Calculated properties

We ran r2SCAN on CaAu2Ga6 in No. 123 and found that its electrons per atom (filled shells, Au 5d) is 9.7, its band centre from the Fermi level (filled shells, Au 5d) is -5.13 eV, its electrons per atom (filled shells, Ga 4s) is 1.2, its band centre from the Fermi level (filled shells, Ga 4s) is -5.61 eV, its electrons per atom (filled shells, Ga 4p) is 2.0 and its band centre from the Fermi level (filled shells, Ga 4p) is -4.31 eV.
We ran r2SCAN on TaVC in No. 156 and found that its electrons per atom (filled shells, Ta 5d) is 3.9, its band centre from the Fermi level (filled shells, Ta 5d) is -3.04 eV, its electrons per atom (filled shells, V 3d) is 3.8, its band centre from the Fermi level (filled shells, V 3d) is -2.30 eV, its electrons per atom (filled shells, C 2p) is 3.3 and its band centre from the Fermi level (filled shells, C 2p) is -4.64 eV.
When MnCoZn in No. 107 is calculated with r2SCAN, the electrons per atom (filled shells, Mn 3d) is 5.8, the band centre from the Fermi level (filled shells, Mn 3d) is -2.33 eV, the electrons per atom (filled shells, Co 3d) is 8.0, the band centre from the Fermi level (filled shells, Co 3d) is -1.85 eV, the electrons per atom (filled shells, Zn 3d) is 9.9 and the band centre from the Fermi level (filled shells, Zn 3d) is -7.30 eV.
We ran r2SCAN on Ni2Rh4Sn2B in No. 139 and found that its electrons per atom (filled shells, Ni 3d) is 8.8, its band centre from the Fermi level (filled shells, Ni 3d) is -1.80 eV, its electrons per atom (filled shells, Rh 4d) is 8.4, its band centre from the Fermi level (filled shells, Rh 4d) is -2.82 eV, its electrons per atom (filled shells, Sn 5s) is 1.3 and its band centre from the Fermi level (filled shells, Sn 5s) is -8.40 eV.
We ran r²SCAN+rVV10 on FeNbS5 in No. 11 and found that its electrons per atom (filled shells, Fe 3d) is 6.2, its band centre from the Fermi level (filled shells, Fe 3d) is -4.14 eV, its electrons per atom (filled shells, Nb 4d) is 3.9, its electrons per atom (filled shells, S 3p) is 4.4 and its band centre from the Fermi level (filled shells, S 3p) is -3.67 eV.
We ran r2SCAN on Ni7GaSi2 in I4/mmm and found that its electrons per atom (filled shells, Ni 3d) is 8.9, its band centre from the Fermi level (filled shells, Ni 3d) is -2.14 eV, its electrons per atom (filled shells, Ga 4s) is 1.3, its band centre from the Fermi level (filled shells, Ga 4s) is -7.57 eV, its electrons per atom (filled shells, Ga 4p) is 2.6 and its band centre from the Fermi level (filled shells, Ga 4p) is -4.05 eV.
We ran r2SCAN on Ca2Pd5Zn12 in No. 166 and found that its electrons per atom (filled shells, Pd 4d) is 9.6, its band centre from the Fermi level (filled shells, Pd 4d) is -3.21 eV, its electrons per atom (filled shells, Zn 3d) is 10 and its band centre from the Fermi level (filled shells, Zn 3d) is -7.51 eV.
When Cr2Ni5Ir2 in No. 2 is calculated with r2SCAN, the electrons per atom (filled shells, Cr 3d) is 5.0, the band centre from the Fermi level (filled shells, Cr 3d) is -2.34 eV, the electrons per atom (filled shells, Ni 3d) is 8.8, the band centre from the Fermi level (filled shells, Ni 3d) is -2.06 eV, the electrons per atom (filled shells, Ir 5d) is 8.0 and the band centre from the Fermi level (filled shells, Ir 5d) is -3.75 eV.
When Sc2TiRh5Si2 in No. 127 is calculated with r2SCAN, the electrons per atom (filled shells, Si 3p) is 2.8 and the band centre from the Fermi level (filled shells, Si 3p) is -4.72 eV.
When La2PdPt in No. 11 is calculated with r2SCAN, the electrons per atom (filled shells, Pt 5d) is 8.9 and the band centre from the Fermi level (filled shells, Pt 5d) is -3.50 eV.
When EuAuIn2 in No. 63 is calculated with r2SCAN, the electrons per atom (filled shells, Eu 5d) is 1.7, the band centre from the Fermi level (filled shells, Eu 5d) is -2.97 eV, the electrons per atom (filled shells, Eu 4f) is 6.9, the band centre from the Fermi level (filled shells, Eu 4f) is -0.32 eV, the electrons per atom (filled shells, Au 5d) is 9.5 and the band centre from the Fermi level (filled shells, Au 5d) is -4.99 eV.
When Fe7Rh in No. 229 is calculated with r2SCAN, the electrons per atom (filled shells, Fe 3d) is 6.7, the band centre from the Fermi level (filled shells, Fe 3d) is -2.44 eV, the electrons per atom (filled shells, Rh 4d) is 8.4 and the band centre from the Fermi level (filled shells, Rh 4d) is -3.22 eV.